monoclinic sodium chromite [#12], on the lattice of CuCrO2 | rev-vdW-DF2 | largest local magnetic moment (spin contribution): 2.622 μ_B
rhombohedral NiCoMn2O6 [#146] | PET-OMat | MLIP-predicted thermal pressure coefficient αK_T at room temperature: 3.82 MPa/K